Computed values

F replacing Se (F_Se) in orthorhombic SnAg₂Se₃ (space group Imm2) (Wyckoff position 4d (0, 0.17, 0.25)) was studied in HSE06, where its transition level ε(+/0) measured from the VBM equals 0.05 eV and its donor ionization energy (+/0) equals 0.06 eV. A Hg monovacancy (V_Hg) in cubic Hg₃MgS₄ (space group P-43m) was studied in r2SCAN+rVV10 with HSE06 band edges (remark: further charges may be stable), where its transition level ε(4+/2+) measured from the VBM equals 0.28 eV, its transition level ε(4+/2+) measured down from the CBM equals 1.09 eV, its transition level ε(2+/0) measured from the VBM equals 0.63 eV, its transition level ε(2+/0) measured down from the CBM equals 0.74 eV, its transition level ε(0/2−) measured from the VBM equals 0.73 eV and its transition level ε(0/2−) measured down from the CBM equals 0.64 eV.